Calculated properties

At the PBEsol level, Mg3Pt2Ag (space group P4/mmm) shows a softest optical mode frequency at q = 0 (negative if unstable) of 69.06 cm-1, a 300 K lattice-scattering resistivity in the basal plane of 4.667 μΩ·cm, a phonon contribution to the c-axis resistivity at 300 K of 3.459 μΩ·cm, a dimensionless electron–phonon coupling λel-ph of 0.167 and an electron mean free path at 300 K of 32.59 nm.